BEEF-vdW predicts that Ca2CdTe2S in Immm has a conventional cell volume (Z = 2) of 354.2 Å³.
PET-OMat-S+D3(BJ) (machine-learned potential) gives Sc2GaN3 in Immm a volume of the unit cell (12 atoms) of 129.0 Å³.
rigid-ion Morse (force field) gives CaMnSi2O6 in R-3 a cell volume (hexagonal axes) of 367.4 Å³, a number of formula units Z of 3 and a volume per atom of 12.25 Å³.
r2SCAN meta-GGA gives Sc2Cu2Ag in P4/mbm a conventional cell volume of 171.8 Å³, a number of atoms in the cell of 10 and a volume per atom of 17.18 Å³.
optPBE-vdW gives BaHfTa2O8 in P-3m1 a unit cell volume (Z = 1) of 221.1 Å³.
r2SCAN meta-GGA predicts that LiMn4AsS3 in P3m1 has a cell volume V of 182.4 Å³ and a number of atoms in the cell of 9.
DFT (PBE) predicts that AgInSe2 in I4/mcm has a unit cell volume (Z = 4) of 389.8 Å³.
HSE06 hybrid DFT gives Ti2CoSi2 in P4/mbm a unit cell volume (10 atoms) of 134.2 Å³.
DFT-LDA predicts that L21 Co2FeAl has a volume of the conventional unit cell of 172.4 Å³ and a number of atoms in the cell of 16.
MACE-MPA-0 (machine-learned potential) predicts that In2MoO6 in I-42m has a unit cell volume (Z = 2) of 244.0 Å³.
DFT (PBE) gives InGaN2 in P-4m2 a unit cell volume of 55.85 Å³ and a number of formula units Z of 1.
r2SCAN meta-GGA predicts that Sr2CrGeO6 in Fm-3m has a conventional cell volume of 446.9 Å³, a number of formula units Z of 4 and a volume per atom of 11.17 Å³.
HSE06 hybrid DFT gives NiCuAl2 in P4/mmm a unit-cell volume of 49.58 Å³ and a number of atoms in the cell of 4.
r2SCAN meta-GGA gives CaMgO2 in P21/c a cell volume of 986.4 Å³ and a number of formula units Z of 20.
DFT (PBE) gives B2 MgAu in Pm-3m a conventional cell volume of 36.05 Å³ and a number of formula units Z of 1.
PET-MAD-S 1.6 (machine-learned potential) gives Hg3Se2Te in Imm2 a volume of the unit cell of 379.6 Å³ and a number of atoms in the cell of 12.
DFT (PBEsol) predicts that TaTiCo in Ima2 has a cell volume of 174.9 Å³ and a number of atoms in the cell of 12.
SevenNet-l3i5 (machine-learned potential) predicts that InAl3N3As in P3m1 (remark: doubtful: it relaxed to a cell whose proportions differ from the given one's by over 8%) has a unit-cell volume of 113.6 Å³ and a number of formula units Z of 1.
DFT (PBEsol) gives BaPd2PGe in P4mm a volume of the conventional unit cell (5 atoms) of 98.42 Å³.
DFT (PBEsol) predicts that HfTiCr2N4 in P2/m has a volume of the unit cell of 75.16 Å³ and a number of formula units Z of 1.
r2SCAN meta-GGA predicts that LiBaIrF6 in P-31c has a conventional cell volume of 278.5 Å³, a number of atoms in the cell of 18 and a volume per atom of 15.47 Å³.
mBEEF gives UAsSe in P4/nmm a volume of the unit cell (Z = 2) of 134.9 Å³.
DFT (PBE) gives MgPb2Zn5Te8 in P3m1 a unit cell volume of 540.8 Å³ and a number of formula units Z of 1.
r2SCAN+rVV10 predicts that NaHf8Cu4Si8As4Te2Se2Cl in I4/mmm has a cell volume of 1079 Å³, a number of atoms in the cell of 60 and a volume per atom of 17.99 Å³.
DFT (PBEsol) predicts that IrNi3Ge2Si2 in Amm2 has a unit-cell volume (16 atoms) of 202.7 Å³.
r2SCAN meta-GGA gives wurtz-stannite Cu2CdSiSe4 a unit-cell volume (16 atoms) of 358.6 Å³.
DFT (PBEsol) gives InAl3AsPSb2 in Cm a cell volume of 422.5 Å³, a number of formula units Z of 2 and a volume per atom of 26.41 Å³.
r2SCAN meta-GGA predicts that C14 ReBe2 has a unit cell volume of 116.9 Å³ and a number of formula units Z of 4.
DFT (PBEsol) predicts that V3Mn3Sb2 in R32 has a unit cell volume (hexagonal axes) of 323.1 Å³ and a number of atoms in the cell of 24.
PET-MAD-S 1.6 (machine-learned potential) predicts that SrZn2 in Fd-3m has a conventional cell volume of 540.2 Å³ and a number of atoms in the cell of 24.
r2SCAN meta-GGA predicts that LaYAgAl in P4mm has a cell volume V of 102.3 Å³ and a number of formula units Z of 1.
PET-OMat-S (machine-learned potential) predicts that Pb2HgTe3 in Imm2 has a cell volume V of 417.5 Å³ and a number of formula units Z of 2.